Mn2InCr3Se8 [R-3m] by r²SCAN => vibrational entropy (50 K) 49 J/(mol K), vibrational entropy (100 K) 160 J/(mol K), vibrational entropy (200 K) 347 J/(mol K), vibrational entropy (298 K) 475 J/(mol K), vibrational entropy (600 K) 711 J/(mol K), vibrational entropy (1000 K) 888 J/(mol K)
Ga2SiO4F2 [Pnma, no. 62] by r²SCAN => vibrational entropy (50 K) 4.5 J/(mol K), vibrational entropy (100 K) 26.1 J/(mol K), vibrational entropy (200 K) 84.6 J/(mol K), vibrational entropy (298 K) 139.5 J/(mol K), vibrational entropy (600 K) 266.4 J/(mol K), vibrational entropy (1000 K) 373.5 J/(mol K)
Sn3TeSe8 [R-3m, no. 166] by r2SCAN+rVV10 => vibrational entropy (50 K) 70 J/(mol K), vibrational entropy (100 K) 188 J/(mol K), vibrational entropy (200 K) 364 J/(mol K), vibrational entropy (298 K) 476 J/(mol K), vibrational entropy (600 K) 682 J/(mol K), vibrational entropy (1000 K) 834 J/(mol K)
Sn3GaHf5 [P6_3/mcm, no. 193] by r²SCAN => vibrational entropy (50 K) 45.0 J/(mol K), vibrational entropy (100 K) 134.1 J/(mol K), vibrational entropy (200 K) 265.5 J/(mol K), vibrational entropy (298 K) 351.0 J/(mol K), vibrational entropy (600 K) 504.9 J/(mol K), vibrational entropy (1000 K) 618.3 J/(mol K)
In2GaF5 [C2/c] by r2SCAN+rVV10 => vibrational entropy (50 K) 45.6 J/(mol K), vibrational entropy (100 K) 104.0 J/(mol K), vibrational entropy (200 K) 196.0 J/(mol K), vibrational entropy (298 K) 263.2 J/(mol K), vibrational entropy (600 K) 392.8 J/(mol K), vibrational entropy (1000 K) 492.8 J/(mol K)
YBaTe2F [P4/mmm, no. 123] by r2SCAN+rVV10 => vibrational entropy (50 K) 44.5 J/(mol K), vibrational entropy (100 K) 100.5 J/(mol K), vibrational entropy (200 K) 174.0 J/(mol K), vibrational entropy (298 K) 220.5 J/(mol K), vibrational entropy (600 K) 305.5 J/(mol K), vibrational entropy (1000 K) 368.5 J/(mol K)
half-Heusler BiMgLi by r2SCAN+rVV10 => vibrational entropy (50 K) 15.3 J/(mol K), vibrational entropy (100 K) 37.8 J/(mol K), vibrational entropy (200 K) 75.9 J/(mol K), vibrational entropy (298 K) 102.6 J/(mol K), vibrational entropy (600 K) 153.0 J/(mol K), vibrational entropy (1000 K) 190.8 J/(mol K)
MgSc3C [Pm-3m, no. 221] by r²SCAN => vibrational entropy (50 K) 5.5 J/(mol K), vibrational entropy (100 K) 29.0 J/(mol K), vibrational entropy (200 K) 82.5 J/(mol K), vibrational entropy (298 K) 124.0 J/(mol K), vibrational entropy (600 K) 205.0 J/(mol K), vibrational entropy (1000 K) 267.5 J/(mol K)